Simulation summary

| compound | symmetry | functional | total magnetic moment per formula unit [μB] |
|---|---|---|---|
| zirconium iridium telluride (Zr5IrTe3) | C2/m | r²SCAN | 0.00 |